Calculated properties

* Ca2InBi3 in C2/c: r2SCAN+rVV10 real part ε1 of the complex permittivity for 633 nm light -7.9, absorptive part ε2 of the complex permittivity for 633 nm light 16